We ran HSE06+D3 on rhombohedral BF7S [R3] and found that its unit cell volume (hexagonal axes, Z = 3) is 497.3 Å³.

When rhombohedral AsGa2N [R3m] is calculated with DFT-r2SCAN, the unit cell volume (hexagonal axes, Z = 3) is 200.7 Å³.